First-principles data

1. Al2La3O9Y (P3m1): MACE-MPA-0 (machine-learned potential) cell volume V (Z = 1) 205.1 Å³
2. F6MnPb (R-3): r2SCAN unit cell volume (hexagonal axes, Z = 3) 348.8 Å³, volume per atom 14.54 Å³